* AuIn2 on ZnO(10-10): r²SCAN with HSE06 band edges (remark: this method failed its lab check) p-SBH 2.50 eV
* orthorhombic Ru5Si3(110)/rhombohedral Bi2Se3(0001) interface: r²SCAN+rVV10 with HSE06 band edges (remark: this method failed a lab check: a barrier's change between two metals on one substrate) p-SBH 0.682 eV